Computed values

Task: estimate the HSE06 result for a selenium divacancy (VSe–VSe) in 2H-tungsten diselenide (P6_3/mmc, no. 194) (remark: shallow levels aren't counted).
Answer: highest charge state in which the defect is stable 0 e and lower limit of the stable charge-state range -1 e